GaPtCe (Pnma, #62) / DFT (r2SCAN) / elastic constant (C11): 123 GPa / elastic constant (C12): 69.0 GPa / elastic constant (C13): 78.0 GPa / elastic constant (C22): 161 GPa / elastic constant (C23): 99.0 GPa / elastic constant (C33): 146 GPa
TiCs$_{2}$P$_{4}$O$_{13}$ (P$\bar{1}$, #2) / DFT (r2SCAN) / elastic constant (C11): 82.8 GPa / elastic constant (C12): 12.7 GPa / elastic constant (C13): 19.2 GPa / elastic constant (C22): 70.0 GPa / elastic constant (C23): 5.5 GPa / elastic constant (C33): 42.8 GPa
Mo$_{4}$Nb (C2/m, #12) / DFT (r2SCAN) / elastic constant (C44): 125 GPa / elastic constant (C55): 139 GPa / elastic constant (C66): 119 GPa / elastic constant (C15): 16.2 GPa / elastic constant (C25): -31.5 GPa / elastic constant (C35): 14.1 GPa
In$_{2}$Pd$_{5}$Ti (I4/mmm, #139) / DFT (r2SCAN) / elastic constant (C11): 212 GPa / elastic constant (C12): 123 GPa / elastic constant (C13): 138 GPa / elastic constant (C33): 202 GPa / elastic constant (C44): 83.6 GPa / elastic constant (C66): 75.1 GPa
Ir$_{2}$RhCaB$_{2}$ (Cmmm, #65) / DFT (r2SCAN) / elastic constant (C44): 116 GPa / elastic constant (C55): 128 GPa / elastic constant (C66): 118 GPa
PdTbAs (Pnma, #62) / DFT (r2SCAN) / elastic constant (C11): 164 GPa / elastic constant (C12): 79.1 GPa / elastic constant (C13): 67.5 GPa / elastic constant (C22): 193 GPa / elastic constant (C23): 100 GPa / elastic constant (C33): 202 GPa
HfTiAsP (P-3m1) / DFT (r2SCAN) / elastic constant (C11): 219 GPa / elastic constant (C12): 87.5 GPa / elastic constant (C13): 97.0 GPa / elastic constant (C33): 250 GPa / elastic constant (C44): 130 GPa / elastic constant (C14): -7.4 GPa
SnGa$_{2}$Ti$_{3}$ (Cmmm, #65) / DFT (r2SCAN) / elastic constant (C44): 95.3 GPa / elastic constant (C55): 95.4 GPa / elastic constant (C66): 83.0 GPa